Within r2SCAN+rVV10, C8H24InPSi2 in P-1 is found to have a distance between the nearest carbon and hydrogen atoms of 1.09 Å, a distance between the nearest silicon and carbon atoms of 1.87 Å, a distance between the nearest indium and carbon atoms of 2.18 Å and a distance between the nearest silicon and phosphorus atoms of 2.25 Å.

NpCe2Na3Te6 in C2/m was studied in r2SCAN+rVV10, where its net magnetization equals 0.50 μB/atom.

Within r2SCAN with HSE06 band edges, Zn on Cd's site in Cd3ZnS4 in P-43m (in the growth that favours it most) is found to have a defect formation energy at the valence band maximum (q = +2) of 0.62 eV and a defect formation energy at the valence band maximum (q = 0) of 0.06 eV.

Within r²SCAN, SrCaC2O6 in Pmc2_1 (remark: signs depend on the cell's orientation) is found to have an electro-optic coefficient r23 of -1.44 pm/V, an electro-optic coefficient r42 of -1.18 pm/V, an electro-optic coefficient r13 of 1.02 pm/V, an electro-optic coefficient r51 of 0.98 pm/V and an electro-optic coefficient r33 of 0.14 pm/V.

ScCuO3 in R3c was studied in r2SCAN+U, where its mean atomic volume equals 10.4 Å3/atom.

Cu substituting for Pd (site 2 of 2) in Na2Pd3O4 in Immm (1 in 12) was studied in PBEsol, where its net spin magnetisation per cell equals 0.987 Bohr magnetons and its max. atomic spin moment m_s equals 0.479 Bohr magnetons.

Within vdW-DF-C09, the (110) surface of Zr6N5 in C2/m (13.9 Å film) (remark: doubtful: it includes the strain energy of another functional's geometry) is found to have a surface energy γ of 2.80 J/m².

Al2Au2AgLa in P-3m1 was studied in r²SCAN, where its spectral width of the hyperbolic regime equals 0.00 eV and its average interband contribution to Im(ε) in the 800–2500 nm range equals 31.

Within r2SCAN with HSE06's shift, amorphous Ge23In18Se52Te7 (remark: a learned potential made the glass) is found to have a real part of the refractive index at 1550 nm of 3.037.

NpIn2RbBr6 in R3 was studied in r2SCAN+rVV10, where its electron DOS mass m_de equals 18 m_0, its N_c at 300 K equals 1.9e+21 per cm³, its energy difference from the first conduction band to the next with the same spin equals 0.09 eV, its exchange splitting between the conduction band minima of the two spin channels equals 0.64 eV, its m*_DOS,h equals 15 m_0 and its N_V (300 K) equals 1.4e+21 per cm³.

Within r2SCAN+SOC, Ti3Fe3Ge2Si in P-62m is found to have an orbital magnetic moment of titanium with spins along [120] of 0.000 Bohr magnetons.

Within HSE06+SOC, electrons in BaSO4 in Pnma is found to have a (S²σ/τ)_max at T = 300 K subject to abs(S) ≥ 100 μV/K of 2.9 ×10¹⁰ W/(m K² s), a (S²σ/τ)_max at T = 600 K subject to abs(S) ≥ 100 μV/K of 7.6 ×10¹⁰ W/(m K² s) and a (S²σ/τ)_max at T = 900 K subject to abs(S) ≥ 100 μV/K of 15 ×10¹⁰ W/(m K² s).